| Crystal | Space group | System | Functional | γel [mJ/(mol K²)] |
|---|---|---|---|---|
| Nd2Co2Al | Immm | at 20 GPa | PBEsol+DMFT | 12.270 |
| Ti3Ru | Fm-3m | (110) surface, 6.6 Å film | PBEsol+DMFT | 24.328 |
| orthorhombic Mn₂MoWPt₂Ni₂ | Fmmm, No. 69 | - | PBEsol+DMFT | 51.112 |
| tetragonal LaNiO₂ | P4/mmm, No. 123 | under an applied pressure of 15 GPa | PBEsol+DMFT | 24.876 |